Zr2Ni2Sb (P4/mbm), (100) facet, 10.2 Å slab by PBEsol+DMFT => electronic specific heat coefficient 7.200 mJ/(mol K²)
Zr3Rh5 (Cmcm) by DFT-r2SCAN => hull distance 0.0 meV/atom, cohesive energy (E_coh) 6.40 eV atom⁻¹, total DOS at the Fermi energy 0.36 per eV per atom, band-structure Sommerfeld coefficient γ_band 6.88 mJ/(mol K²), density 9.95 g cm⁻³
Y3Ir8B6 (Fmmm) by DFT-r2SCAN => hull distance 0.0 meV/atom, cohesive energy (E_coh) 7.08 eV atom⁻¹, total DOS at the Fermi energy 0.16 per eV per atom, band-structure Sommerfeld coefficient γ_band 6.5 mJ/(mol K²), density 13.46 g cm⁻³, spin-orbit-corrected formation energy per atom -0.795 eV atom⁻¹
HfZnGa (Imma) by DFT-r2SCAN => hull distance 50 meV/atom, cohesive energy (E_coh) 3.97 eV atom⁻¹, total DOS at the Fermi energy 0.48 per eV per atom, band-structure Sommerfeld coefficient γ_band 3.39 mJ/(mol K²), density 10.67 g cm⁻³, spin-orbit-corrected formation energy per atom -0.407 eV atom⁻¹
SnNi5 (P-62m) by PBEsol+DMFT => electronic specific heat coefficient 25.254 mJ/(mol K²)
Cs2PtTeO6 (P-3m1) by DFT-r2SCAN => vibrational entropy S_vib at T = 50 K 56 J/(mol K), vibrational entropy S_vib at T = 100 K 112 J/(mol K), vibrational entropy S_vib at T = 200 K 201 J/(mol K), vibrational entropy S_vib at T = 298 K 271 J/(mol K), vibrational entropy S_vib at T = 600 K 423 J/(mol K), vibrational entropy S_vib at T = 1000 K 545 J/(mol K)
ZrFe4Al8 (I4/mmm) by DFT-r2SCAN => vibrational entropy S_vib at T = 50 K 9 J/(mol K), vibrational entropy S_vib at T = 100 K 60 J/(mol K), vibrational entropy S_vib at T = 200 K 190 J/(mol K), vibrational entropy S_vib at T = 298 K 295 J/(mol K), vibrational entropy S_vib at T = 600 K 506 J/(mol K), vibrational entropy S_vib at T = 1000 K 667 J/(mol K)
Ta3B4 (Immm) by DFT-r2SCAN => hull distance 0.0 meV/atom, cohesive energy (E_coh) 7.77 eV atom⁻¹, total DOS at the Fermi energy 0.24 per eV per atom, band-structure Sommerfeld coefficient γ_band 4.06 mJ/(mol K²), density 13.49 g cm⁻³, spin-orbit-corrected formation energy per atom -0.826 eV atom⁻¹; vs experiment: density = 13.6 g/cm³ (Nb3B4 type, X-ray)
YCo2Ge2 (I4/mmm) by DFT-r2SCAN => hull distance 0.0 meV/atom, cohesive energy (E_coh) 4.82 eV atom⁻¹, total DOS at the Fermi energy 0.48 per eV per atom, band-structure Sommerfeld coefficient γ_band 5.70 mJ/(mol K²), density 7.40 g cm⁻³
Sr4LaZn5 (P4/mmm) by DFT-r2SCAN => hull distance 43 meV/atom, cohesive energy (E_coh) 2.04 eV atom⁻¹, total DOS at the Fermi energy 0.67 per eV per atom, band-structure Sommerfeld coefficient γ_band 15.8 mJ/(mol K²), density 4.73 g cm⁻³
Bi4GeTe7 (P-3m1) by r2SCAN+rVV10 => constant-volume heat capacity (Cv, 50 K) 188 J/(mol K), constant-volume heat capacity (Cv, 100 K) 263 J/(mol K), constant-volume heat capacity (Cv, 200 K) 289 J/(mol K), constant-volume heat capacity (Cv, 298 K) 295 J/(mol K), constant-volume heat capacity (Cv, 600 K) 298 J/(mol K), constant-volume heat capacity (Cv, 1000 K) 299 J/(mol K)
Hf6MoIn5 (Cmmm) by DFT-r2SCAN => hull distance 53 meV/atom, cohesive energy (E_coh) 4.86 eV atom⁻¹, total DOS at the Fermi energy 0.61 per eV per atom, band-structure Sommerfeld coefficient γ_band 17.2 mJ/(mol K²), density 11.55 g cm⁻³, spin-orbit-corrected formation energy per atom -0.213 eV atom⁻¹